Computed values

orthorhombic Rb2NaCoF6 (space group Immm, #71), (110) surface plane, F-terminated, with 2 Rb beneath, from the bulk band edges / r2SCAN+U / surface ionization energy: 6.5 eV
monoclinic bismuth orthoniobate (BiNbO4) (space group C2/c, #15), (11-1) surface plane, terminated by O (out of BiO), with Bi (out of BiO) and O beneath, from the bulk band edges / r²SCAN / surface ionization energy: 6.2 eV